{"compound": "Mg3Hf2ZrN6", "space_group": "C2/m", "method": "r2SCAN + spin-orbit coupling", "undoped conductivity over relaxation time (best conducting, 900 K) [×10¹⁸ per Ω m s]": 0.0014, "undoped conductivity over relaxation time (second, 900 K) [×10¹⁸ per Ω m s]": 0.0014, "undoped conductivity over relaxation time (third, 900 K) [×10¹⁸ per Ω m s]": 0.0013}
{"compound": "C10H8AgClN2", "space_group": "C2/c", "method": "r2SCAN + spin-orbit coupling", "undoped conductivity over relaxation time (best conducting, 900 K) [×10¹⁸ per Ω m s]": 0.0023, "undoped conductivity over relaxation time (second, 900 K) [×10¹⁸ per Ω m s]": 6.6e-05, "undoped conductivity over relaxation time (third, 900 K) [×10¹⁸ per Ω m s]": 2.6e-05}